r2SCAN run on Ag3PO4 [Pmn2_1] (remark: signs depend on the cell's orientation) finished: e15 component of the piezoelectric stress tensor = 0.03 C/m², e24 component of the piezoelectric stress tensor = 0.34 C/m², e31 component of the piezoelectric stress tensor = 0.44 C/m², e32 component of the piezoelectric stress tensor = 0.71 C/m², e33 component of the piezoelectric stress tensor = -0.40 C/m²
r2SCAN+rVV10 and r2SCAN run on AgAlSnTe4 [I-4] (remark: signs depend on the cell's orientation) finished: e14 component of the piezoelectric stress tensor = 0.09 C/m², e15 component of the piezoelectric stress tensor = 0.06 C/m², e31 component of the piezoelectric stress tensor = 0.11 C/m², e36 component of the piezoelectric stress tensor = 0.19 C/m²
r2SCAN+U+rVV10 and HSE06 run on W2OF8 [P1] (remark: signs depend on the cell's orientation) finished: e11 component of the piezoelectric stress tensor = 0.00 C/m², e12 component of the piezoelectric stress tensor = 0.02 C/m², e13 component of the piezoelectric stress tensor = 0.05 C/m², e14 component of the piezoelectric stress tensor = 0.00 C/m², e15 component of the piezoelectric stress tensor = 0.03 C/m², e16 component of the piezoelectric stress tensor = 0.01 C/m²
r2SCAN+rVV10 and r2SCAN run on ordered Bi2Se1.5S1.5 [Pmc2_1] (remark: signs depend on the cell's orientation) finished: e15 component of the piezoelectric stress tensor = 0.18 C/m², e24 component of the piezoelectric stress tensor = 0.23 C/m², e31 component of the piezoelectric stress tensor = -0.09 C/m², e32 component of the piezoelectric stress tensor = 0.10 C/m², e33 component of the piezoelectric stress tensor = 0.26 C/m²
r2SCAN+U and HSE06 run on SrCo(AsO4)(OH) [P212121] (remark: signs depend on the cell's orientation) finished: e14 component of the piezoelectric stress tensor = -0.07 C/m², e25 component of the piezoelectric stress tensor = -0.01 C/m², e36 component of the piezoelectric stress tensor = -0.13 C/m²
r2SCAN run on Lu15ScO24 [C2] (remark: signs depend on the cell's orientation) finished: e14 component of the piezoelectric stress tensor = -0.02 C/m², e16 component of the piezoelectric stress tensor = 0.00 C/m², e21 component of the piezoelectric stress tensor = -0.03 C/m², e22 component of the piezoelectric stress tensor = -0.04 C/m², e23 component of the piezoelectric stress tensor = -0.06 C/m², e25 component of the piezoelectric stress tensor = 0.00 C/m²
r2SCAN run on SrZrSi3O9 [P-6c2] (remark: signs depend on the cell's orientation) finished: e22 component of the piezoelectric stress tensor = 0.08 C/m²
r2SCAN+rVV10 and r2SCAN run on GaGeAsSe [P3m1] (remark: signs depend on the cell's orientation) finished: e15 component of the piezoelectric stress tensor = 0.05 C/m², e22 component of the piezoelectric stress tensor = 0.10 C/m², e31 component of the piezoelectric stress tensor = 0.14 C/m², e33 component of the piezoelectric stress tensor = 0.01 C/m²
r2SCAN run on Mg2SiO4 [Cmc2_1] (remark: signs depend on the cell's orientation) finished: e15 component of the piezoelectric stress tensor = 0.57 C/m², e24 component of the piezoelectric stress tensor = 0.52 C/m², e31 component of the piezoelectric stress tensor = 0.61 C/m², e32 component of the piezoelectric stress tensor = 1.78 C/m², e33 component of the piezoelectric stress tensor = -0.14 C/m²
r2SCAN+U and HSE06 run on CaLaMnNbO6 [Pc] (remark: signs depend on the cell's orientation) finished: e11 component of the piezoelectric stress tensor = 0.25 C/m², e12 component of the piezoelectric stress tensor = -0.44 C/m², e13 component of the piezoelectric stress tensor = -0.05 C/m², e15 component of the piezoelectric stress tensor = 0.03 C/m², e24 component of the piezoelectric stress tensor = -0.14 C/m², e26 component of the piezoelectric stress tensor = -0.06 C/m²
r2SCAN+U and HSE06 run on MgCr5S8 [I-4m2] (remark: signs depend on the cell's orientation) finished: e15 component of the piezoelectric stress tensor = 0.25 C/m², e31 component of the piezoelectric stress tensor = -0.16 C/m²
r2SCAN run on ordered inverse spinel MgIn2O4 [P4_122] (remark: signs depend on the cell's orientation) finished: e14 component of the piezoelectric stress tensor = -0.01 C/m²